Calculated properties

Compound & Symmetry & Functional & Result \\
\hline
orthorhombic Y₂AuGe₃ & Fmmm & DFT (r2SCAN) & states at the Fermi level per eV per atom of its element (Y 4d) 0.57; states at the Fermi level per eV per atom of its element (Au 5d) 0.076; states at the Fermi level per eV per atom of its element (Ge 4s) 0.041; states at the Fermi level per eV per atom of its element (Ge 4p) 0.11 \\
Ag5Cl5F2 & C2/m & DFT (r2SCAN) & states at the Fermi level per eV per atom of its element (Ag 4d) 0.44; states at the Fermi level per eV per atom of its element (Cl 3p) 0.35; states at the Fermi level per eV per atom of its element (F 2p) 0.20 \\
tetragonal Hf₂FePd₉ & P4/mmm & DFT (r2SCAN) & states at the Fermi level per eV per atom of its element (Hf 5d) 0.15; states at the Fermi level per eV per atom of its element (Fe 3d) 0.35; states at the Fermi level per eV per atom of its element (Pd 4d) 0.050 \\
trigonal Rb₃Na₂GaF₉ & P-3m1 & DFT (r2SCAN) & states at the Fermi level per eV per atom of its element (Ga 4s) 0.00; states at the Fermi level per eV per atom of its element (Ga 4p) 0.00; states at the Fermi level per eV per atom of its element (F 2p) 0.43 \\
hexagonal Ba₂Rh₁₂Si₇ & P-6 & DFT (r2SCAN) & states at the Fermi level per eV per atom of its element (Ba 5d) 0.24; states at the Fermi level per eV per atom of its element (Rh 4d) 0.62; states at the Fermi level per eV per atom of its element (Si 3p) 0.26 \\
orthorhombic Ca₂Co₂RhIr₂B₄ & Fmmm & DFT (r2SCAN) & states at the Fermi level per eV per atom of its element (Ca 3d) 0.19; states at the Fermi level per eV per atom of its element (Co 3d) 0.58; states at the Fermi level per eV per atom of its element (Rh 4d) 0.32; states at the Fermi level per eV per atom of its element (Ir 5d) 0.47; states at the Fermi level per eV per atom of its element (B 2p) 0.33 \\
tetragonal SrRhPdSnSb & P4/nmm & DFT (r2SCAN) & states at the Fermi level per eV per atom of its element (Sr 4d) 0.56; states at the Fermi level per eV per atom of its element (Rh 4d) 0.67; states at the Fermi level per eV per atom of its element (Pd 4d) 0.44; states at the Fermi level per eV per atom of its element (Sn 5s) 0.043; states at the Fermi level per eV per atom of its element (Sn 5p) 0.54; states at the Fermi level per eV per atom of its element (Sb 5s) 0.053 \\
orthorhombic SrGaGe & Imm2 & DFT (r2SCAN) & states at the Fermi level per eV per atom of its element (Sr 4d) 0.49; states at the Fermi level per eV per atom of its element (Ga 4s) 0.062; states at the Fermi level per eV per atom of its element (Ga 4p) 0.28; states at the Fermi level per eV per atom of its element (Ge 4s) 0.049; states at the Fermi level per eV per atom of its element (Ge 4p) 0.18 \\
trigonal CoPd₂Te₆ & P-31m & r²SCAN+rVV10 & states at the Fermi level per eV per atom of its element (Co 3d) 0.33; states at the Fermi level per eV per atom of its element (Pd 4d) 0.21; states at the Fermi level per eV per atom of its element (Te 5s) 0.023; states at the Fermi level per eV per atom of its element (Te 5p) 0.34 \\
orthorhombic La₅IrAg₂ & Pbam & DFT (r2SCAN) & states at the Fermi level per eV per atom of its element (La 5d) 1.20; states at the Fermi level per eV per atom of its element (La 4f) 0.13; states at the Fermi level per eV per atom of its element (Ir 5d) 0.17; states at the Fermi level per eV per atom of its element (Ag 4d) 0.061 \\
monoclinic CrRh₂Se₄ & C2/m & DFT (r2SCAN) & states at the Fermi level per eV per atom of its element (Cr 3d) 0.45; states at the Fermi level per eV per atom of its element (Rh 4d) 0.26; states at the Fermi level per eV per atom of its element (Se 4p) 0.14 \\
NiAmAtO6 & P312 & r²SCAN+U & states at the Fermi level per eV per atom of its element (Ni 3d) 0.004; states at the Fermi level per eV per atom of its element (Am 6d) 0.003; states at the Fermi level per eV per atom of its element (Am 5f) 0.12; states at the Fermi level per eV per atom of its element (At 6p) 0.005; states at the Fermi level per eV per atom of its element (O 2p) 0.021 \\